Formula & Symmetry & Method & Energy of the nonpolar reference structure relative to the polar phase [meV atom⁻¹] \\
\hline
wurtzite InP & #186 & r2SCAN+rVV10 & 265 \\